## Co₇Cu (#225), using the Pd₇Cu cell parameters
BEEF-vdW results
calculated band gap: 0.00 eV

## Na₂NdP₅O₁₅ (#9)
DD-r2SCANH results
remark: 4f levels left out
calculated band gap: 9.76 eV

## MgZn3Se2Te2 (P3m1), at 6 GPa
r2SCAN0 results
calculated band gap: 2.92 eV

## TlMgSbS₃ (#11)
HSE06 hybrid DFT results
calculated band gap: 2.02 eV

## Ag₂MoI₄O₁₄ (#15), with r2SCAN cell and atomic positions
B3LYP results
calculated band gap: 3.51 eV

## GeSbBr₈ (#2)
r2SCAN+rVV10 results
calculated band gap: 0.22 eV

## KSmP4O12 (C2/c)
HSE06 hybrid DFT results
remark: 4f levels left out
calculated band gap: 7.45 eV

## C12H12Cl4N2Pt (P-1)
HSE06 hybrid DFT results
calculated band gap: 2.07 eV